Formula & Symmetry & Theory & Remark & Result \\
\hline
BaCu₂O₂ & I4₁/amd & rigid-ion Morse (force field) & doubtful: it relaxed to a cell whose proportions differ from the given one's by over 8% & unit cell volume (Z = 4) 321.1 Å³ \\
CuI₄In & C2/m & rev-vdW-DF2 & - & unit cell volume (12 atoms) 401.4 Å³ \\
BiHf₂S & P3̄m1 & r2SCAN+rVV10 & - & unit cell volume (8 atoms) 175.1 Å³ \\
β-BaP₂Zn₂ & - & MACE-MPA-0 (machine-learned potential) & - & unit cell volume (Z = 2) 222.1 Å³; volume per atom 22.21 Å³ \\
C₈H₈OS₂ & P1̄ & rVV10 & doubtful: the cell isn't fully relaxed & unit cell volume 388.1 Å³; number of formula units Z 2 \\
CsErSe₃Zn & Cmcm & vdW-DF3-opt2 & - & unit cell volume 695.5 Å³; number of atoms in the cell 24 \\
InLiRh₂ & Fm3̄m & GAM & - & unit cell volume 250.8 Å³; number of formula units Z 4; volume per atom 15.67 Å³ \\
Mn₂NbTi & P4/mmm & r2SCAN & - & unit cell volume (Z = 1) 54.90 Å³ \\
BrF₂K & R3̄m & PET-MAD-S 1.6 (machine-learned potential) & - & unit cell volume (hexagonal axes, 12 atoms) 289.7 Å³ \\
D019 Ti3In & P63/mmc & PBEsol & - & unit cell volume 139.7 Å³; number of formula units Z 2 \\
CLa₃₁Te₂₃Y & P1 & r2SCAN+rVV10 & - & unit cell volume (Z = 1) 1740 Å³; volume per atom 31.07 Å³ \\
AlAu & P6₃/mmc & OFR2 & - & unit cell volume (4 atoms) 72.42 Å³ \\